Calculated properties

| Compound | Space group | Method | Result |
|---|---|---|---|
| CaMg30MnO32 | P4/mmm | r2SCAN+U | NN Mg–O separation 2.01 Å; NN Mn–O separation 2.16 Å; NN Ca–O separation 2.22 Å |
| ZnMnF4 | C2/c | r2SCAN+U | NN Zn–F separation 1.96 Å; NN Mn–F separation 2.09 Å |
| Sc3NiAu2 | P4/mmm | r2SCAN meta-GGA | NN Sc–Ni separation 2.77 Å; NN Sc–Au separation 2.91 Å |
| LiTlMnBr4 | I-4 | r2SCAN+U+rVV10 | NN Li–Br separation 2.50 Å; NN Mn–Br separation 2.55 Å; NN Tl–Br separation 3.28 Å |
| Fe5Ni6Ge | Immm | r2SCAN meta-GGA | NN Fe–Ni separation 2.44 Å; NN Ni–Ge separation 2.47 Å; nearest-neighbour Fe–Fe distance 2.50 Å |
| ScNb2Pd9 | I4/mmm | r2SCAN meta-GGA | NN Nb–Pd separation 2.73 Å; nearest-neighbour Pd–Pd distance 2.76 Å; NN Sc–Pd separation 2.78 Å |
| V2Pd8Sb | C2/m | r2SCAN meta-GGA | NN V–Pd separation 2.63 Å; nearest-neighbour Pd–Pd distance 2.68 Å; NN Pd–Sb separation 2.72 Å |
| La11Ni4Ge6 | C2/m | r2SCAN meta-GGA | nearest-neighbour Ni–Ni distance 2.50 Å; NN Ni–Ge separation 2.54 Å; NN La–Ni separation 2.84 Å; NN La–Ge separation 3.12 Å |
| Rb8Ru3O8 | C2/m | r2SCAN+rVV10 | NN Ru–O separation 1.77 Å; NN Rb–O separation 2.83 Å |
| TaMoFe4 | P-3m1 | r2SCAN meta-GGA | nearest-neighbour Fe–Fe distance 2.38 Å; NN Mo–Fe separation 2.74 Å; NN Ta–Fe separation 2.80 Å |
| MgGaCrO4 | P4122 | r2SCAN+U | NN Ga–O separation 1.86 Å; NN Cr–O separation 1.98 Å; NN Mg–O separation 2.04 Å |
| Ba4FeGa2S6F4 | Pnma | r2SCAN meta-GGA | NN Ga–S separation 2.24 Å; NN Fe–S separation 2.51 Å; NN Ba–F separation 2.63 Å |
| Y3Ni4P4 | Immm | r2SCAN meta-GGA | NN Ni–P separation 2.17 Å; NN Y–Ni separation 2.92 Å; NN Y–P separation 2.92 Å |
| CuC10N2H6I4Cl2 | P-1 | r2SCAN+rVV10 | NN C–H separation 1.08 Å; NN C–N separation 1.33 Å; nearest-neighbour C–C distance 1.38 Å; NN Cu–N separation 1.96 Å; NN C–I separation 2.09 Å; NN Cu–Cl separation 2.30 Å |
| Fe5Al3 | Im-3m | r2SCAN meta-GGA | NN Fe–Al separation 2.53 Å; nearest-neighbour Fe–Fe distance 2.53 Å |
| Gd4N2Se3 | C2/m | r2SCAN meta-GGA | NN Gd–N separation 2.16 Å; NN Gd–Se separation 2.86 Å |